Formula & Symmetry & Case & Theory & Dilatation ΔV/V [%] \\
\hline
LuAlH6 & R-3m & at 4 GPa & HSE06 & -4.540 \\
ordered Cd$_{0.375}$Zn$_{0.625}$Te & #160 & pressure: 4.5 GPa & r2SCAN & -7.903 \\
ordered Ge$_{0.5}$Si$_{0.5}$C & #187 & pressure: 6 GPa & r2SCAN+D3(BJ) & -12.71 \\
LaAgMo$_{2}$O$_{8}$ (silver lanthanum double molybdate) & #82 & pressure: 5 GPa & r2SCAN & -5.275 \\
Mo$_{3}$WSSe$_{7}$ & #156 & pressure: 3 GPa & r2SCAN+D3(BJ) & -5.261 \\
SrNiSeO6 & P312 & at 6 GPa & r2SCAN & -4.520 \\
LiO (dilithium peroxide) & #136 & pressure: 12 GPa & r2SCAN & -18.83 \\